{"formula": "rhombohedral Sr₃Co₃Te₂O₁₂", "sg": "R3", "xc": "r2SCAN+U", "volume of the conventional unit cell (hexagonal axes, Z = 3) [Å³]": 738.6, "volume per atom [Å³]": 12.31}
{"formula": "tetragonal TiFeCo₄Si₂", "sg": "P4/mmm", "xc": "DFT-r2SCAN", "cell volume V (8 atoms) [Å³]": 90.64}
{"formula": "trigonal Ti₂Sn₃S₆Se₄", "sg": "P3m1", "xc": "PET-OMat-S+D3(BJ) (machine-learned potential)", "unit-cell volume [Å³]": 332.2, "number of formula units Z": 1, "volume per atom [Å³]": 22.15}
{"formula": "La3Y3Zn3Mg2Al", "sg": "Imm2", "xc": "r2SCAN+SOC", "volume of the unit cell (Z = 2) [Å³]": 633.0}
{"formula": "orthorhombic Re₂AlB", "sg": "Cmcm", "xc": "DFT-r2SCAN", "cell volume V (16 atoms) [Å³]": 190.7}
{"formula": "orthorhombic Ba₂MgInZn₂Ga₄", "sg": "C222", "xc": "DFT-PBEsol", "unit cell volume (Z = 2) [Å³]": 459.3}
{"formula": "Sc2AlN3", "sg": "Immm", "xc": "DFT-PBEsol", "cell volume [Å³]": 123.5, "number of formula units Z": 2, "volume per atom [Å³]": 10.29}
{"formula": "tetragonal Ge₅C", "sg": "I4̄m2", "xc": "DFT-PBEsol", "unit cell volume [Å³]": 225.3, "number of formula units Z": 2}